First-principles data

| formula | space group | case | method | remark | result |
|---|---|---|---|---|---|
| beta-Si$_3$N$_4$ | - | C-Hf pair ($\mathrm{C_{N}}$–$\mathrm{Hf_{Si}}$) | PBE0 | some electrons of C_N–Hf_Si(-2) may be the host's own | transition level above valence band (-1/-2) 5.76 eV |
| AgCuIn$_2$S$_4$ | I-42m | Mg atom occupying an In lattice site ($\mathrm{Mg_{In}}$) | r²SCAN with HSE06 band edges | - | transition level above valence band (0/-1) 0.08 eV; transition level below conduction band (0/-1) 1.00 eV |
| MgIn2SnAs4 | I-42m | Mg vacancy | r²SCAN+rVV10 with HSE06 band edges | further charges may be stable | transition level above valence band (+2/-2) 0.32 eV; transition level below conduction band (+2/-2) 0.60 eV |
| ordered Hg$_{0.5}$Cd$_{0.5}$S | Pmn2$_1$ | S antisite on the Hg site ($\mathrm{S_{Hg}}$) | r²SCAN+rVV10 with HSE06 band edges | further charges may be stable | transition level above valence band (+2/+1) 0.24 eV; transition level below conduction band (+2/+1) 1.00 eV; transition level above valence band (+1/0) 0.58 eV; transition level below conduction band (+1/0) 0.66 eV |